First-principles data

Crystal, Symmetry, Theory, Result
Nb6O12I7, C2/m, r2SCAN+rVV10, cell volume V 2459 Å³; number of atoms in the cell 100; volume per atom 24.59 Å³
alpha-cristobalite germania, P41212, MACE-MPA-0 (machine-learned potential), unit cell volume (Z = 4) 193.2 Å³; volume per atom 16.10 Å³
cesium indium hydride CsInH4, Pnma, r²SCAN, unit-cell volume 514.1 Å³; number of atoms in the cell 24
MgTiO3 (magnesium metatitanate), R3m, rigid-ion Morse (force field), unit-cell volume (hexagonal axes) 171.1 Å³; number of atoms in the cell 15; volume per atom 11.41 Å³
CdInICl2, P21/m, r2SCAN+rVV10, cell volume V (10 atoms) 300.3 Å³; volume per atom 30.03 Å³
Pm2O3, Ia-3, r²SCAN, unit cell volume (80 atoms) 1342 Å³; volume per atom 16.78 Å³
Pt-Au compound PtAu, P4/mmm, CHGNet 0.3.0 (machine-learned potential), cell volume V 33.85 Å³; number of formula units Z 1
ReF7 (rhenium heptafluoride), P-1, r2SCAN+rVV10, conventional cell volume (Z = 2) 201.8 Å³; volume per atom 12.61 Å³
LaYO3 (lanthanum yttrium oxide), C2/m, r²SCAN, volume of the unit cell (20 atoms) 301.0 Å³
Na2Zn2AsP, P-6m2, r²SCAN, volume of the unit cell 124.7 Å³; number of atoms in the cell 6; volume per atom 20.78 Å³
Cr-Pt-Au compound CrPt9Au2, P4/mmm, GGA-PBEsol, cell volume V 181.0 Å³; number of atoms in the cell 12; volume per atom 15.09 Å³
monteponite (cadmium(II) oxide), -, PBE0, cell volume 104.1 Å³; number of atoms in the cell 8
LiF (lithium fluoride), Fm-3m, GGA-PBEsol, unit cell volume 64.15 Å³; number of formula units Z 4; volume per atom 8.018 Å³
TaMo, Cmme, MS-PBEl, conventional cell volume 132.6 Å³; number of atoms in the cell 8
niobium titanium oxide Nb3TiO8, Pmmm, r²SCAN, cell volume 137.9 Å³; number of formula units Z 1
magnesium mercury selenide MgHgSe2, R-3m, DFT-LDA, unit cell volume (hexagonal axes) 306.9 Å³; number of formula units Z 3
W-Mo compound W3Mo5, Cmm2, GGA-PBEsol, volume of the unit cell 248.1 Å³; number of formula units Z 2
yttrium aluminum telluride Y4AlTe3, Cmmm, r2SCAN+rVV10, cell volume V 461.3 Å³; number of formula units Z 2; volume per atom 28.83 Å³
copper magnesium phosphide Cu3Mg3P4, P-43m, GGA-PBEsol, cell volume 174.8 Å³; number of formula units Z 1; volume per atom 17.48 Å³
scandium yttrium indium nitride Sc2YInN4, Pmm2, GGA-PBEsol, conventional cell volume (8 atoms) 98.74 Å³
Fe-Pd-Al compound Fe2PdAl3, P4/mmm, r²SCAN, unit-cell volume (Z = 1) 77.28 Å³
cesium cadmium arsenide Cs4CdAs2, R-3m, HISS, "conventional cell volume (hexagonal axes, 21 atoms) 1019 Å³"
ScCu2GaO4, P312, GGA-PBEsol, cell volume V (Z = 3) 283.0 Å³
Ge3As2Se3, C2, r2SCAN+rVV10, conventional cell volume (Z = 2) 398.4 Å³; volume per atom 24.90 Å³
Al4AsN3, P-43m, PET-OMat-S (machine-learned potential), cell volume V 106.4 Å³; number of atoms in the cell 8
lanthanum iridium germanide La2Ir2Ge, C2/c, r²SCAN, cell volume (20 atoms) 441.6 Å³; volume per atom 22.08 Å³
SbTeCl, P63mc, PET-OMAD-S+D3(BJ) (machine-learned potential), unit cell volume 172.0 Å³; number of atoms in the cell 6
Ca-Rh-Zn compound Ca4Rh2Zn3, C2/m, PET-OMat-S (machine-learned potential), volume of the unit cell (18 atoms) 428.9 Å³
manganese rhenium chloride MnReCl6, C2, r2SCAN+U, cell volume (16 atoms) 414.9 Å³
Au-Cu compound Au5Cu, P4/mmm, r2SCAN+SOC, volume of the unit cell (Z = 1) 98.32 Å³
ScIrBi, I4mm, r2SCAN+rVV10, cell volume (Z = 4) 265.4 Å³
CdHgSSe, I-4m2, DFT-LDA, unit cell volume 845.8 Å³; number of atoms in the cell 32; volume per atom 26.43 Å³